r²SCAN run on Zr₂Nb₂Pd (I4/mmm) finished: unit-cell volume (10 atoms) = 190.5 Å³
r²SCAN run on TbPtSn (Pnma) finished: conventional cell volume (Z = 4) = 262.8 Å³